Computed values

SnSi3 (R3m, no. 160) was studied in r2SCAN50, where its conventional cell volume (hexagonal axes) equals 273.3 Å³ and its number of formula units Z equals 3.

Within r2SCAN+rVV10, ScIn3Se6 (I41/amd) is found to have a volume of the conventional unit cell of 2141 Å³ and a number of formula units Z of 8.

Within DFT (r2SCAN), UN2 (Fm-3m, no. 225) is found to have a volume of the conventional unit cell of 145.9 Å³, a number of atoms in the cell of 12 and a volume per atom of 12.15 Å³.

Ag3Zn (P6_3/mmc, no. 194) was studied in SevenNet-l3i5 (machine-learned potential), where its unit cell volume equals 137.2 Å³, its number of atoms in the cell equals 8 and its volume per atom equals 17.15 Å³.